Simulation summary

AlCTa₂ MAX phase, (101̄0) plane strained biaxially by +2.4%, remaining dimensions unchanged by PET-OMAD-S (machine-learned potential) (remark: without LO-TO splitting) => top zone-centre optical mode 657 1/cm
Cu₂Na₂O₆Po (C2/m, no. 12) by r²SCAN shifted to the HSE06 gap => index of refraction at 589 nm for light polarized 9° from the c-axis 1.92, n(589 nm) nearly ⊥ bc 2.11, n (E ∥ b, λ = 589 nm) 2.46
Ga₂SnTe (gallium tin telluride) (I4̄2d, no. 122) by r²SCAN+rVV10 and r²SCAN => average electronic contribution to the dielectric constant 16.24
Sc-Zr-Co-Zn compound ScZrCoZn (P4mm, no. 99), under +4.5% shear between [001] and [100] by r2SCAN (remark: doubtful: two programs disagree under PBEsol) => DOS within ~0.2 eV of EF 0.625 states/eV per atom, largest atomic spin magnetic moment 1.476 Bohr magnetons